DFT results

| Formula | Space group | Theory | Calculated E_gap [eV] |
|---|---|---|---|
| LiInSiTeSe3 | P1 | r2SCAN+rVV10 | 2.40 |
| Ga2Se5 | C2/m | HSE06 | 1.86 |